First-principles data

crystal, symmetry, method, result
Ag3NbTe4, P-43m, r2SCAN+rVV10, unit cell volume (8 atoms) 255.1 Å³
TaNbCo, #125, r2SCAN, unit cell volume 368.4 Å³; number of atoms in the cell 24; volume per atom 15.35 Å³
GeSi5C2, #25, GFN1-xTB (tight binding), unit cell volume 129.1 Å³; number of atoms in the cell 8
Cu2SCl, #160, r2SCAN, "unit cell volume (hexagonal axes, 12 atoms) 222.2 Å³"
SrNi9, #2, r2SCAN, unit cell volume (20 atoms) 293.4 Å³; volume per atom 14.67 Å³
Ni2Ga2Sn, #164, r2SCAN, unit cell volume (Z = 1) 75.85 Å³
Cs4CdF6, R-3c, r2SCAN, "unit cell volume (hexagonal axes, Z = 6) 1542 Å³; volume per atom 23.36 Å³"
Ce3As2N2, C2/m, r2SCAN, unit cell volume (Z = 2) 291.9 Å³
NaMoOCl5, #1, r2SCAN+rVV10, unit cell volume (8 atoms) 195.0 Å³
Mg3ZnO4, #166, PBE, "unit cell volume (hexagonal axes, 24 atoms) 234.3 Å³"
MgZrCl6, #163, r2SCAN+rVV10, unit cell volume (16 atoms) 406.4 Å³
Hf4N4AtBr3, #42, HSE06+D3(BJ), unit cell volume 1035 Å³; number of formula units Z 4